DFT results

r²SCAN+rVV10 with HSE06 band edges run on GaSe2 [P1], Cl on Se's site, site 1a at 0.5 0.89 0.24 finished: zero-phonon line for electron capture in charge state 0 = 1.03 eV, classical activation energy for non-radiative electron capture by a centre of charge 0 = 0.00 eV